{"formula": "MnOAt₂", "sg": "C2/m", "xc": "r2SCAN+U+rVV10", "sizes of spin moments (with spin-orbit coupling, Mn) [μB]": 3.24, "net spin moment (with spin-orbit coupling) [μB per formula unit]": 4.07}
{"formula": "CaLaRh₂N₂", "sg": "P4̄m2", "xc": "r2SCAN meta-GGA", "colour CIELAB (L*)": 77, "colour CIELAB (a*)": -2, "colour CIELAB (b*)": 1, "colour CIELAB (C*)": 3}
{"formula": "Cs₃AsS₄ (cesium tetrathioarsenate)", "sg": "Pnma", "xc": "r2SCAN+rVV10", "nearest neighbours (As–S) [Å]": 2.17, "nearest neighbours (Cs–S) [Å]": 3.41}
{"formula": "PdInSn₂", "sg": "P2₁/m", "xc": "r2SCAN meta-GGA", "energy of formation [eV/atom]": -0.19}
{"formula": "TiCu₂ (101̄0) surface", "sg": "P6/mmm", "case": "14.5 Å thick film", "xc": "r2SCAN+D3(BJ)-ATM", "work function [eV]": 4.83}
{"formula": "MnGa2WO8", "sg": "Cmmm", "case": "at 300 K", "xc": "r2SCAN+U", "median free path (heat carriers) [nm]": 16, "median speed (heat carriers) [km/s]": 3.4, "median lifetime (heat carriers) [ps]": 4.1}
{"formula": "BaTiAs₂O₈", "sg": "C2/m", "xc": "DFT (PBEsol)", "lowest optical phonon at the zone centre (negative if imaginary) [cm⁻¹]": 35.02, "mean electronic relative permittivity": 3.840, "long-wavelength refractive index (mean over directions)": 1.960}
{"formula": "BaMgPdAl", "sg": "R3m", "xc": "DFT (PBEsol)", "volume [Å³/atom]": 26.3}
{"formula": "TlFe₂AuI₈", "sg": "C2/m", "xc": "r2SCAN+U+rVV10", "field gradient Vzz (Tl) [×10²¹ V/m²]": -8.72, "field gradient's asymmetry (Tl)": 0.18, "field gradient Vzz (Fe) [×10²¹ V/m²]": -1.21, "field gradient's asymmetry (Fe)": 0.67}
{"formula": "RhPt₈Pd₂ (0 0 1) surface", "sg": "C2/m", "case": "11.9 Å thick film", "xc": "r2SCAN meta-GGA", "work function [eV]": 5.11}
{"formula": "Mg₆Cu₂In", "sg": "Immm", "xc": "r2SCAN meta-GGA", "plasma frequency [eV]": 4.77, "rms Fermi velocity [×10⁵ m/s]": 7.60, "resistivity times mean free path [×10⁻¹⁶ Ω m²]": 17.5, "lowest plasma frequency [eV]": 4.57, "highest plasma frequency [eV]": 4.97, "resistivity times mean free path along best axis [×10⁻¹⁶ Ω m²]": 15.9}
{"formula": "Mn3Cr3O8", "sg": "C2/m", "xc": "r2SCAN+U", "net moment [μB/atom]": 0.21}
{"formula": "MoSi₂ contact on c-BN(110)", "xc": "r2SCAN with HSE06 band edges", "remark": "this method failed its lab check", "electron barrier [eV]": 2.88, "hole barrier [eV]": 2.91}
{"formula": "Cu₃Pd₁₃S₇", "sg": "R3m", "xc": "r2SCAN meta-GGA", "field gradient Vzz (Cu) [×10²¹ V/m²]": 0.64, "field gradient's asymmetry (Cu)": 0.90, "quadrupole coupling size (Cu) [MHz]": 3.40, "highest NQR line (Cu) [MHz]": 1.92}
{"formula": "CsPuO₂", "sg": "R3̄m", "xc": "r2SCAN meta-GGA", "magnetisation [T]": 0.73, "spin polarisation at Fermi level [%]": 92}
{"formula": "ordered Rb₀.₅Na₀.₅LiS", "sg": "P4mm", "xc": "TASK", "mean electron mass [m_e]": 0.48}
{"formula": "La₃Pt₂P₄", "sg": "C2/m", "xc": "r2SCAN meta-GGA", "states at the Fermi level per eV per atom of its element (La 5d)": 0.70, "states at the Fermi level per eV per atom of its element (La 4f)": 0.085, "states at the Fermi level per eV per atom of its element (Pt 5d)": 0.15, "states at the Fermi level per eV per atom of its element (P 3p)": 0.13}
{"formula": "Au₂ZnGa₈", "sg": "C2/m", "xc": "r2SCAN meta-GGA", "states at the Fermi level per eV per atom of its element (Au 5d)": 0.076, "states at the Fermi level per eV per atom of its element (Zn 3d)": 0.011, "states at the Fermi level per eV per atom of its element (Ga 4s)": 0.072, "states at the Fermi level per eV per atom of its element (Ga 4p)": 0.28}
{"formula": "Ba₂PtAu", "sg": "Amm2", "case": "at a pressure of 1.5 GPa", "xc": "r2SCAN meta-GGA", "density of states within about 0.2 eV of the Fermi level [states/eV per atom]": 0.539, "mean Fermi velocity [10⁵ m/s]": 5.285}
{"formula": "SrCaSn(101) (Pnma) on RbHoSe₂(101̄1) (R3̄m)", "xc": "r2SCAN+rVV10 with HSE06 band edges", "remark": "4f levels left out", "valence offset (film less substrate) [eV]": 2.16, "conduction offset (film less substrate) [eV]": 0.211}
{"formula": "ScNiAl2", "sg": "Cmcm", "xc": "r2SCAN meta-GGA", "rms displacement at 298 K (Sc, a) [Å]": 0.080, "rms displacement at 298 K (Sc, b) [Å]": 0.072, "rms displacement at 298 K (Sc, c) [Å]": 0.081, "rms displacement at 298 K (Ni, a) [Å]": 0.066, "rms displacement at 298 K (Ni, b) [Å]": 0.077, "rms displacement at 298 K (Ni, c) [Å]": 0.071}
{"formula": "YZn2Ge2", "sg": "Cmcm", "xc": "r2SCAN meta-GGA", "plasma frequency [eV]": 4.88, "rms Fermi velocity [×10⁵ m/s]": 8.05, "resistivity times mean free path [×10⁻¹⁶ Ω m²]": 17.8, "lowest plasma frequency [eV]": 3.34, "highest plasma frequency [eV]": 5.63, "resistivity times mean free path along best axis [×10⁻¹⁶ Ω m²]": 14.1}
{"formula": "a-CoNiB (atomic ratio Co:Ni:B = 51:30:19)", "xc": "r2SCAN meta-GGA", "remark": "a learned potential made the glass", "density [g/cm³]": 8.398, "mean coordination": 12.035, "mean bond length [Å]": 2.399, "formation energy [eV/atom]": 0.020}
{"formula": "ZrP2S6", "sg": "R3", "xc": "r2SCAN+rVV10", "electrons per atom (filled shells, Zr 4d)": 2.6, "electrons per atom (filled shells, P 3p)": 2.9, "electrons per atom (filled shells, S 3p)": 4.5, "band centre from the valence band top (filled shells, S 3p) [eV]": -2.22}
{"formula": "La6C2O2N", "sg": "C2/m", "xc": "r2SCAN meta-GGA", "mean Bader basin volume (La) [Å³]": 23.5, "mean Bader basin volume (C) [Å³]": 19.3, "mean Bader basin volume (O) [Å³]": 14.8, "mean Bader basin volume (N) [Å³]": 16.5}
{"formula": "SrNi6In6", "sg": "Immm", "xc": "r2SCAN meta-GGA", "nearest neighbours (Ni–Ni) [Å]": 2.65, "nearest neighbours (Ni–In) [Å]": 2.68, "nearest neighbours (Sr–In) [Å]": 2.99}
{"formula": "Hf₂ON₂", "sg": "I4/mmm", "case": "O interstitial (Oᵢ), growth conditions most conducive to defect formation", "xc": "r2SCAN with HSE06 band edges", "remark": "further charges may be stable", "formation energy with Fermi level at valence band top (charge -1) [eV]": 5.65, "formation energy with Fermi level at valence band top (charge -2) [eV]": 7.21}
{"formula": "TaRu₇", "sg": "P6̄m2", "xc": "r2SCAN meta-GGA", "absorption of a small sphere in water (400 to 700 nm) [μm²/μm³]": 7.6, "absorption of a small sphere in water (700 to 1350 nm) [μm²/μm³]": 2.6}
{"formula": "Sr₂CaUN₄", "sg": "P2/m", "xc": "r2SCAN meta-GGA", "energy above hull [meV/atom]": 24, "cohesive energy [eV/atom]": 5.12, "density [g/cm³]": 6.50, "formation energy with spin-orbit coupling [eV/atom]": -1.361}
{"formula": "CSi₉", "sg": "R3m", "xc": "PET-MAD-S 1.6 (machine-learned potential)", "lowest optical phonon at the zone centre (negative if imaginary) [cm⁻¹]": 88.87}
{"formula": "Mn3Co4Ge", "sg": "I4/mmm", "case": "+1.6% biaxial strain in the (100) plane", "xc": "PET-OMat-S (machine-learned potential)", "remark": "without LO-TO splitting", "top optical phonon [cm-1]": 281}
{"formula": "Fr₂GeB₄O₉", "sg": "C2", "xc": "r2SCAN shifted to the HSE06 gap", "onset of direct absorption at 1 per μm [eV]": 6.72, "calculated onset above band gap [eV]": 0.91, "onset of direct absorption at 10 per μm [eV]": 7.73, "direct absorption at 589 nm [per μm]": 0.00, "efficiency of an ideal solar cell 0.5 μm thick by direct absorption [%]": 0.0}